Formula, Symmetry, Method, Result
PbAl4, I4/m, PBEsol+D3(BJ), unit cell volume 189.8 Å³; number of atoms in the cell 10
indium(I) bromide (InBr), Cmcm, LDA, conventional cell volume 232.7 Å³; number of atoms in the cell 8
SnWSe4, Imma, PET-OMAD-S (machine-learned potential), volume of the unit cell 601.8 Å³; number of atoms in the cell 24
Hf2Pt3S7Se3, Cm, PET-OMat-S+D3(BJ) (machine-learned potential), unit cell volume (30 atoms) 611.7 Å³